Nb2Fe3Ni in R-3m
functional: r²SCAN
E_hull: 25 meV atom⁻¹
cohesive energy: 5.32 eV atom⁻¹
Fermi-level density of states: 1.05 per eV per atom
γ_band: 14.82 mJ/(mol K²)
theoretical density: 8.58 g/cc

La2Rh3Si5 in Ibam
functional: r²SCAN
E_hull: 0.0 meV atom⁻¹
cohesive energy: 5.75 eV atom⁻¹
Fermi-level density of states: 0.49 per eV per atom
γ_band: 11.5 mJ/(mol K²)
theoretical density: 6.90 g/cc

BaCu3Zn2 in Cmcm
functional: r²SCAN
E_hull: 3 meV atom⁻¹
cohesive energy: 2.91 eV atom⁻¹
Fermi-level density of states: 0.42 per eV per atom
γ_band: 6.00 mJ/(mol K²)
theoretical density: 6.98 g/cc

Mg3Rh4Al in P4/mmm
functional: r²SCAN
E_hull: 8 meV atom⁻¹
cohesive energy: 4.49 eV atom⁻¹
Fermi-level density of states: 0.39 per eV per atom
γ_band: 7.36 mJ/(mol K²)
theoretical density: 7.42 g/cc

BiMnSe3 in P21/m
functional: r2SCAN+rVV10
E_hull: 62 meV atom⁻¹
cohesive energy: 3.37 eV atom⁻¹
Fermi-level density of states: 0.34 per eV per atom
γ_band: 3.95 mJ/(mol K²)
theoretical density: 6.58 g/cc
SOC-corrected formation energy: -0.501 eV atom⁻¹

LaYbAl3O7 in P21
functional: r²SCAN
E_hull: 22 meV atom⁻¹
cohesive energy: 6.46 eV atom⁻¹
Fermi-level density of states: 0.16 per eV per atom
γ_band: 4.6 mJ/(mol K²)
theoretical density: 5.33 g/cc
SOC-corrected formation energy: -3.401 eV atom⁻¹

half-Heusler VCoSb
functional: r²SCAN
E_hull: 53 meV atom⁻¹
cohesive energy: 4.16 eV atom⁻¹
Fermi-level density of states: 0.96 per eV per atom
γ_band: 6.81 mJ/(mol K²)
theoretical density: 7.84 g/cc
SOC-corrected formation energy: -0.180 eV atom⁻¹

Co2MoGa in P4/mmm
functional: r²SCAN
E_hull: 65 meV atom⁻¹
cohesive energy: 4.54 eV atom⁻¹
Fermi-level density of states: 0.33 per eV per atom
γ_band: 3.12 mJ/(mol K²)
theoretical density: 9.41 g/cc

ScZr2Ni9 in P4/mmm
functional: r²SCAN
E_hull: 26 meV atom⁻¹
cohesive energy: 5.18 eV atom⁻¹
Fermi-level density of states: 0.35 per eV per atom
γ_band: 9.8 mJ/(mol K²)
theoretical density: 8.27 g/cc

Hf5TiFe6 in Immm
functional: r²SCAN
E_hull: 73 meV atom⁻¹
cohesive energy: 5.50 eV atom⁻¹
Fermi-level density of states: 0.36 per eV per atom
γ_band: 10.2 mJ/(mol K²)
theoretical density: 11.81 g/cc
SOC-corrected formation energy: -0.137 eV atom⁻¹

Ba3In4 in Immm
functional: r²SCAN
E_hull: 29 meV atom⁻¹
cohesive energy: 2.83 eV atom⁻¹
Fermi-level density of states: 0.13 per eV per atom
γ_band: 2.17 mJ/(mol K²)
theoretical density: 5.26 g/cc

MnCoCuGe2 in Pmma
functional: r²SCAN
E_hull: 60 meV atom⁻¹
cohesive energy: 4.01 eV atom⁻¹
Fermi-level density of states: 0.39 per eV per atom
γ_band: 4.65 mJ/(mol K²)
theoretical density: 7.94 g/cc

NiPdPtCu in I-4m2
functional: r²SCAN
E_hull: 25 meV atom⁻¹
cohesive energy: 4.68 eV atom⁻¹
Fermi-level density of states: 0.68 per eV per atom
γ_band: 6.40 mJ/(mol K²)
theoretical density: 13.34 g/cc
SOC-corrected formation energy: -0.096 eV atom⁻¹

Mg2Ni3As in P63/mmc
functional: r²SCAN
E_hull: 0.0 meV atom⁻¹
cohesive energy: 3.76 eV atom⁻¹
Fermi-level density of states: 0.37 per eV per atom
γ_band: 5.28 mJ/(mol K²)
theoretical density: 6.20 g/cc

BaMg2AuGe in I4mm
functional: r²SCAN
E_hull: 14 meV atom⁻¹
cohesive energy: 3.17 eV atom⁻¹
Fermi-level density of states: 0.39 per eV per atom
γ_band: 4.55 mJ/(mol K²)
theoretical density: 6.08 g/cc
SOC-corrected formation energy: -0.624 eV atom⁻¹

Hf8FeCo2 in C2/m
functional: r²SCAN
E_hull: 107 meV atom⁻¹
cohesive energy: 5.99 eV atom⁻¹
Fermi-level density of states: 0.61 per eV per atom
γ_band: 15.7 mJ/(mol K²)
theoretical density: 12.88 g/cc
SOC-corrected formation energy: -0.083 eV atom⁻¹